{"compound": "RbMgAuSe2", "space_group": "P2/c", "method": "DFT (PBEsol)", "remark": "doubtful: it relaxed to a cell whose proportions differ from the given one's by over 8%", "frequency of the lowest Γ-point optical mode (negative values denote imaginary frequencies) [cm-1]": 27.99, "average ε∞": 5.433, "orientationally averaged refractive index in the long-wavelength limit": 2.331}
{"compound": "CoSi (cobalt monosilicide)", "space_group": "Pnma", "system": "+0.5% uniaxial strain along [010]", "method": "HSE06 hybrid DFT", "frequency of the lowest Γ-point optical mode (negative values denote imaginary frequencies) [cm-1]": -78.16}
{"compound": "CsNa2TlCl4", "space_group": "P2/m", "method": "PET-OMat-S (machine-learned potential)", "frequency of the lowest Γ-point optical mode (negative values denote imaginary frequencies) [cm-1]": 26.36}
{"compound": "Ga4BSb5", "space_group": "Imm2", "method": "PET-OMAD-S (machine-learned potential)", "frequency of the lowest Γ-point optical mode (negative values denote imaginary frequencies) [cm-1]": 43.72, "average κL at room temperature [W/m·K]": 15.82, "average κL at room temperature (isotopically pure) [W/m·K]": 16.07}
{"compound": "Sn2S5", "space_group": "C2/m", "method": "HSE06 hybrid DFT", "frequency of the lowest Γ-point optical mode (negative values denote imaginary frequencies) [cm-1]": -354.9}
{"compound": "Cd3ZnSe4", "space_group": "Amm2", "system": "+3.6% shear strain between [010] and [100]", "method": "PET-OMat-S (machine-learned potential)", "frequency of the lowest Γ-point optical mode (negative values denote imaginary frequencies) [cm-1]": 34.88}
{"compound": "InGa2Al2P5", "space_group": "R3m", "method": "DFT (PBEsol)", "frequency of the lowest Γ-point optical mode (negative values denote imaginary frequencies) [cm-1]": 47.48}
{"compound": "MgSbSe2I", "space_group": "C2/m", "system": "+1.6% uniaxial strain along [100]", "method": "r2SCAN meta-GGA", "frequency of the lowest Γ-point optical mode (negative values denote imaginary frequencies) [cm-1]": 38.79, "average ε∞": 7.620, "orientationally averaged refractive index in the long-wavelength limit": 2.760}
{"compound": "CuIn2AsSe2", "space_group": "I-4m2", "system": "+3% biaxial strain in the (001) plane, other dimensions held", "method": "PBEsol+SOC", "frequency of the lowest Γ-point optical mode (negative values denote imaginary frequencies) [cm-1]": 47.39}
{"compound": "Zn2STe", "space_group": "P-4m2", "method": "PET-OMat-S (machine-learned potential)", "frequency of the lowest Γ-point optical mode (negative values denote imaginary frequencies) [cm-1]": 62.82}
{"compound": "Na2Mg2PAs", "space_group": "P4mm", "method": "PET-OMAD-S (machine-learned potential)", "frequency of the lowest Γ-point optical mode (negative values denote imaginary frequencies) [cm-1]": 81.55}
{"compound": "CsCl-type PdAl", "system": "+3.38% shear strain between [110] and [001]", "method": "r2SCAN meta-GGA", "frequency of the lowest Γ-point optical mode (negative values denote imaginary frequencies) [cm-1]": 216.3}
{"compound": "CBr3F", "space_group": "Pnma", "system": "at 6 GPa", "method": "r2SCAN+D3(BJ)", "frequency of the lowest Γ-point optical mode (negative values denote imaginary frequencies) [cm-1]": 40.86}
{"compound": "MgHfAu4Zn2", "space_group": "P4/mmm", "method": "MACE-MPA-0 (machine-learned potential)", "frequency of the lowest Γ-point optical mode (negative values denote imaginary frequencies) [cm-1]": 21.18}
{"compound": "α-PbBiVO5", "system": "-1.5% uniaxial strain along [001]", "method": "DFT (PBEsol)", "frequency of the lowest Γ-point optical mode (negative values denote imaginary frequencies) [cm-1]": 45.78, "average ε∞": 5.362, "orientationally averaged refractive index in the long-wavelength limit": 2.316}
{"compound": "AlB2-type ScZn2", "system": "-3% biaxial strain in the (0001) plane, other dimensions held", "method": "DFT-LDA", "frequency of the lowest Γ-point optical mode (negative values denote imaginary frequencies) [cm-1]": 128.4}